rhombohedral magnesium zinc sulfide Mg3Zn2S5 in R-3m, no. 166 / DFT-PBEsol / unit cell volume (hexagonal axes): 503.1 Å³ / number of formula units Z: 3
monoclinic KGdP2O7 in C2, no. 5 / DFT (r2SCAN) / cell volume V (Z = 2): 311.1 Å³ / volume per atom: 14.14 Å³
rhombohedral lutetium gallium aluminum oxide LuGaAl2O6 in R3m, no. 160 / MACE-MPA-0 (machine-learned potential) / volume of the conventional unit cell (hexagonal axes, Z = 3): 322.3 Å³ / volume per atom: 10.74 Å³
rhombohedral SrLaNO in R3m, no. 160 / DFT-PBEsol / conventional cell volume (hexagonal axes): 212.5 Å³ / number of atoms in the cell: 12